SrGe26Te27 [Fm-3m, #225] by HSEsol -> unit cell volume 5625 Å³, number of formula units Z 4
CuHg2ScTe4 [Cm, #8] by hybrid DFT (HSE06) -> cell volume 527.5 Å³, number of atoms in the cell 16
IrB3 [P63/mmc, #194] by DFT-PBEsol -> unit cell volume 67.45 Å³, number of atoms in the cell 8
Ca2Mn2Rh2AsP3 [C2] by r²SCAN+rVV10 -> unit cell volume 314.8 Å³, number of formula units Z 2
Mg3ScN3 [R-3, #148] by DFT (r2SCAN) -> volume of the conventional unit cell (hexagonal axes) 510.3 Å³, number of formula units Z 6
HfZrSe4 [P-4m2, #115] by PET-OMAD-S (machine-learned potential) -> volume of the conventional unit cell 139.2 Å³, number of formula units Z 1, volume per atom 23.21 Å³
Ga2AlP3 [R3, #146] by DFT-PBE -> unit cell volume (hexagonal axes) 751.3 Å³, number of formula units Z 6, volume per atom 20.87 Å³
PrAu2In4 [Pnma] by DFT (r2SCAN) -> volume of the conventional unit cell (Z = 4) 649.6 Å³, volume per atom 23.20 Å³
Ge2Al2Te5 [P-3m1, #164] by rev-vdW-DF2 -> cell volume V (9 atoms) 244.5 Å³, volume per atom 27.17 Å³
C6N4 [P-43m] by MACE-MPA-0+D3(BJ) (machine-learned potential) (remark: doubtful) -> unit cell volume 131.0 Å³, number of atoms in the cell 20, volume per atom 6.550 Å³
Ta3GeC [Pnma, #62] by DFT (r2SCAN) -> volume of the unit cell 292.6 Å³, number of atoms in the cell 20, volume per atom 14.63 Å³
Ti2CGe MAX phase by r²SCAN+D3(BJ)-ATM -> conventional cell volume 105.3 Å³, number of atoms in the cell 8